DFT results

[r2SCAN+rVV10] Cs2CdSnSe4 (I-42m, no. 121): magnetic moment per formula unit = 0.00 μB
[r2SCAN+rVV10] half-Heusler TiRhSb (F-43m): net magnetic moment = 0.00 μB per formula unit
[r2SCAN+rVV10] K2ZnZrSe3S (Pm, no. 6): total magnetic moment per formula unit = 0.00 μB
[r2SCAN+SOC] CoFeAs (P4/nmm, no. 129): magnetic moment = 2.40 μB/formula unit
[r2SCAN] SmRh4Sn6 (I-42m, no. 121) (remark: 4f moments left out): total spin moment = 0.00 μB/formula unit
[r2SCAN] Ti2GaN (P4/nmm, no. 129): net magnetisation = 0.00 μB per formula unit
[r2SCAN+rVV10] HgReCl6 (R3, no. 146): magnetic moment = 0.00 μB per formula unit
[r2SCAN] Sr3Ca3RhPd2 (Pnma, no. 62): total spin moment = 0.00 μB/formula unit